Q: What does r2SCAN meta-GGA give for FeGa3N4 in Pmm2?
A: The crystal density is 5.83 g/cm^3, the energy relative to competing phases is 55 meV/atom and the energy of cohesion is 4.49 eV atom⁻¹.

Q: What does r2SCAN meta-GGA give for Mg3MnNi4 in Im-3m?
A: The crystal density is 5.67 g/cm^3, the energy of cohesion is 3.51 eV atom⁻¹ and the N(EF) is 0.226 per eV per atom.

Q: What does r²SCAN+rVV10 give for SrCuAsF7 in P-1?
A: The crystal density is 4.26 g/cm^3, the energy relative to competing phases is 35 meV/atom and the energy of cohesion is 4.27 eV atom⁻¹.

Q: What does r2SCAN meta-GGA give for SrCoGaO6 in P312?
A: The crystal density is 4.436 g/cm^3, the average nearest-neighbour interatomic distance is 1.910 Å, the unit-cell parameter a is 5.016 Å, the cell parameter along the c axis is 5.364 Å and the Co-site bond length averaged over the 6 nearest neighbours is 1.817 Å.

Task: estimate the r2SCAN meta-GGA result for RaMnO3 in P6_3/mmc.
Answer: crystal density 7.61 g/cm^3, energy relative to competing phases -47 meV/atom and energy of cohesion 5.21 eV atom⁻¹

Task: estimate the GGA-PBEsol result for Sn3Pb3STe5 in Cm.
Answer: crystal density 7.415 g/cm^3, average nearest-neighbour interatomic distance 3.032 Å, unit-cell parameter a 23.00 Å, unit-cell parameter b 4.434 Å, cell parameter along the c axis 7.679 Å and ∠(a, c) of the conventional cell 109.5 deg

Task: estimate the r²SCAN+rVV10 result for SrCu2SnGeTe4 in Cm.
Answer: crystal density 5.91 g/cm^3, energy relative to competing phases 113 meV/atom and energy of cohesion 3.52 eV atom⁻¹

Task: estimate the r²SCAN+rVV10 result for Mg2Ti3Se8 in P2_13.
Answer: crystal density 4.51 g/cm^3, energy relative to competing phases 66 meV/atom and energy of cohesion 4.37 eV atom⁻¹

Task: estimate the r²SCAN+rVV10 result for amorphous (TiO2)0.367(PbO)0.311(Nb2O5)0.111(SiO2)0.211 (remark: a learned potential made the glass).
Answer: mass per unit volume 5.023 g/cm^3, Young's modulus (Y) 55.626 GPa, avg. CN of cations 5.164, mean bond length 2.063 Å and ΔEf -2.733 eV atom⁻¹

Q: What does r²SCAN+rVV10 give for amorphous Ga79Si21 oxide (remark: a learned potential made the glass)?
A: The mass per unit volume is 4.416 g/cm^3, the Young's modulus (Y) is 94.858 GPa, the avg. CN of cations is 4.474, the mean bond length is 1.843 Å and the ΔEf is -2.203 eV atom⁻¹.

Q: What does r2SCAN meta-GGA give for B2 ZrRu?
A: The crystal density is 9.22 g/cm^3, the energy relative to competing phases is -218 meV/atom, the energy of cohesion is 6.71 eV atom⁻¹ and the N(EF) is 0.23 per eV per atom.

Q: What does r2SCAN meta-GGA give for BaMgO2 in P3_121?
A: The crystal density is 4.74 g/cm^3, the energy relative to competing phases is 55 meV/atom and the energy of cohesion is 5.17 eV atom⁻¹.

Q: What does r2SCAN meta-GGA give for Y2IrSn2 in C2/m?
A: The crystal density is 8.36 g/cm^3, the energy relative to competing phases is -7 meV/atom, the energy of cohesion is 5.25 eV atom⁻¹ and the N(EF) is 0.44 per eV per atom.

Task: estimate the r2SCAN meta-GGA result for Sr2Ca6Mg in C2/m.
Answer: crystal density 1.87 g/cm^3

Q: What does r2SCAN meta-GGA give for Na2LiVO4 in P-1?
A: The crystal density is 2.58 g/cm^3 and the energy of cohesion is 4.84 eV atom⁻¹.

Q: What does r2SCAN meta-GGA give for double perovskite Ba2MgWO6 in Fm-3m?
A: The crystal density is 7.21 g/cm^3, the energy relative to competing phases is -54 meV/atom and the energy of cohesion is 6.08 eV atom⁻¹.

Task: estimate the r²SCAN+rVV10 result for amorphous (GeO2)0.484(ZrO2)0.341(Nb2O5)0.099(SiO2)0.077 (remark: a learned potential made the glass).
Answer: volumetric mass density 4.38 g/cm^3

Task: estimate the r²SCAN+rVV10 result for amorphous Si71Al29 oxynitride with 31% N (remark: a learned potential made the glass).
Answer: mass per unit volume 2.787 g/cm^3, Young's modulus (Y) 140.606 GPa, avg. CN of cations 4.110, mean bond length 1.721 Å and ΔEf -2.342 eV atom⁻¹

Q: What does r2SCAN meta-GGA give for Au3VTe4 in P-43m?
A: The crystal density is 7.829 g/cm^3, the average nearest-neighbour interatomic distance is 2.660 Å, the unit-cell parameter a is 6.252 Å and the Au-site bond length averaged over the 4 nearest neighbours is 2.687 Å.

Q: What does r2SCAN meta-GGA give for Ba2Cu3P in Pmm2?
A: The crystal density is 5.728 g/cm^3, the average nearest-neighbour interatomic distance is 2.706 Å, the unit-cell parameter a is 4.190 Å, the unit-cell parameter b is 4.591 Å, the cell parameter along the c axis is 7.479 Å and the d_avg (Cu site to first-shell neighbours) is 2.459 Å.

Task: estimate the r²SCAN+rVV10 result for Na4Ge2Te5 in P-1.
Answer: crystal density 4.33 g/cm^3, energy relative to competing phases -25 meV/atom and energy of cohesion 2.99 eV atom⁻¹

Q: What does a learned potential give for amorphous (SiO2)0.701(Al2O3)0.266(La2O3)0.032?
A: The density (d) is 2.658 g/cm^3, the atomic number density is 72.142 atoms/nm³ and the cation coordination number (average) is 4.256.

Task: estimate the r²SCAN+rVV10 result for amorphous Si0.74Al0.26O0.99N0.58 (remark: a learned potential made the glass).
Answer: volumetric mass density 2.85 g/cm^3

Task: estimate the r2SCAN meta-GGA result for HfSi6 in Cmcm.
Answer: crystal density 4.29 g/cm^3, energy relative to competing phases 163 meV/atom, energy of cohesion 4.99 eV atom⁻¹ and N(EF) 0.29 per eV per atom